First-principles data

| compound | symmetry | functional | result |
|---|---|---|---|
| γ-TiCu | P4/nmm | r2SCAN meta-GGA | unit cell volume 56.40 Å³; number of formula units Z 2 |
| ScHf3C4 | Pm-3m | DFT (PBEsol) | unit-cell volume 97.60 Å³; number of atoms in the cell 8; volume per atom 12.20 Å³ |
| CrO3 | P21/c | r2SCAN+rVV10 | unit cell volume (Z = 4) 228.5 Å³ |
| ScRuPtAl | F-43m | r2SCAN meta-GGA | volume of the conventional unit cell 241.4 Å³; number of atoms in the cell 16 |
| TiCo2Al2 | I4mm | MACE-MPA-0 (machine-learned potential) | volume of the unit cell (Z = 2) 129.9 Å³ |
| Ba2SnSiGe2 | Pc | r2SCAN meta-GGA | unit cell volume 353.4 Å³; number of formula units Z 2; volume per atom 29.45 Å³ |
| La2NiGa | P21/m | r2SCAN+rVV10 | cell volume V 196.6 Å³; number of formula units Z 2; volume per atom 24.58 Å³ |
| Ag2SiSe2Te | Cmc21 | r2SCAN meta-GGA | unit cell volume 641.5 Å³; number of atoms in the cell 24 |